ZrMn2Ge2 (I4/mmm) / DFT (r2SCAN) / bare plasma frequency ωpl 4.02 eV / rms electron group velocity at EF 4.56 ×10⁵ m/s / ρ0 × λ 15.1 ×10⁻¹⁶ Ω m² / lowest free-carrier plasma energy 3.72 eV / max. plasma freq. 4.57 eV / ρ0λ along the best axis 13.2 ×10⁻¹⁶ Ω m²
La7Pt5 (C2/m) / DFT (r2SCAN) / bare plasma frequency ωpl 2.39 eV / rms electron group velocity at EF 2.92 ×10⁵ m/s / ρ0 × λ 27.1 ×10⁻¹⁶ Ω m² / lowest free-carrier plasma energy 2.26 eV / max. plasma freq. 2.57 eV / ρ0λ along the best axis 24.1 ×10⁻¹⁶ Ω m²
AgZn14Al (Amm2) / DFT (r2SCAN) / bare plasma frequency ωpl 7.79 eV / rms electron group velocity at EF 13.3 ×10⁵ m/s / ρ0 × λ 11.3 ×10⁻¹⁶ Ω m² / lowest free-carrier plasma energy 6.94 eV / max. plasma freq. 9.17 eV / ρ0λ along the best axis 8.91 ×10⁻¹⁶ Ω m²
CaYNiO₄ (I4mm, #107) / r2SCAN+U / bare plasma frequency ωpl 2.12 eV / rms electron group velocity at EF 3.99 ×10⁵ m/s / ρ0 × λ 47.2 ×10⁻¹⁶ Ω m² / lowest free-carrier plasma energy 0.84 eV / max. plasma freq. 2.52 eV / ρ0λ along the best axis 33.7 ×10⁻¹⁶ Ω m²